| Compound | Space group | Case | Functional | Remark | Result |
|---|---|---|---|---|---|
| Zr2SnO2 | I4/mmm | - | r²SCAN | - | formation energy -2.35 eV/atom |
| beta-In2S3 | - | at a temperature of 300 K | r²SCAN | - | lattice thermal conductivity 2.3 W/(m K); isotopically pure lattice thermal conductivity 2.3 W/(m K); lattice thermal conductivity in 100 nm grains 1.3 W/(m K); lattice thermal diffusivity 1.5 mm²/s; isochoric heat capacity 1.58 MJ/(m³ K); heat capacity weighted anharmonic linewidth percent of frequency 2.7 |
| C13H17BrClNO2 | P21 | - | r2SCAN+rVV10 | - | quadrupole coupling size (Br) 519 MHz; highest NQR line (Br) 259 MHz; field gradient Vzz (Cl) 33.6 ×10²¹ V/m²; field gradient's asymmetry (Cl) 0.05; quadrupole coupling size (Cl) 66.4 MHz; highest NQR line (Cl) 33.2 MHz |
| Ba2Fe2OS2F2 | I4/mmm | - | PBEsol+DMFT | - | largest lasting moment of a d shell in the paramagnet 3.806 μB; largest instantaneous moment of a d shell 3.834 μB |
| Cd2SeS | I-42d | holes | HSE06 + SOC | - | Seebeck coefficient at 600 K (doping 1e+18 per cm³) 634 μV/K; Seebeck coefficient at 600 K (doping 1e+19 per cm³) 437 μV/K; Seebeck coefficient at 600 K (doping 1e+20 per cm³) 249 μV/K; Seebeck coefficient at 600 K (doping 1e+21 per cm³) 108 μV/K |
| Cs8HfMo6O24 | C2/m | - | r²SCAN | - | shear modulus 9 GPa; Young's modulus 25 GPa |
| LaCuTeSe | P21/c | - | r2SCAN+rVV10 | - | distance to the next valence band 0.00 eV |
| BiSbTe3 | R3m | interstitial H atom, in the growth limit that most favours this defect | r2SCAN+rVV10 with HSE06 band edges | further charges may be stable | formation energy with Fermi level in mid gap 1.54 eV |